{"compound": "AgBa2Ga4Pt3", "space_group": "P-4m2", "method": "r2SCAN", "bulk modulus [GPa]": 85}
{"compound": "O8P2TiZn", "space_group": "C2/m", "method": "MACE-MPA-0 (machine-learned potential)", "bulk modulus [GPa]": 44}
{"compound": "C3Cr4Sc2Si3", "space_group": "C2/c", "method": "r2SCAN", "bulk modulus [GPa]": 141}
{"compound": "O4RuTi", "space_group": "I41md", "method": "r2SCAN+U", "bulk modulus [GPa]": 249}
{"compound": "C2GaO6Rb", "space_group": "R-3", "method": "HSE06", "bulk modulus [GPa]": 61}
{"compound": "CrHf2Zn", "space_group": "P4/mmm", "system": "on the lattice of Ti2CrZn", "method": "r2SCAN", "bulk modulus [GPa]": 237}
{"compound": "F8Sc2Sr", "space_group": "C2/m", "method": "r2SCAN", "bulk modulus [GPa]": 111}
{"compound": "Al8Fe4Tm", "space_group": "I4/mmm", "method": "r2SCAN", "bulk modulus [GPa]": 121}